Calculated properties

| compound | symmetry | method | average DOS within approximately ±0.4 eV of the Fermi level [states/eV per atom] | max. atomic spin moment m_s [μB] |
|---|---|---|---|---|
| Cs2RuCl2Br4 | No. 139 | hybrid DFT (HSE06) | 0.005 | 1.552 |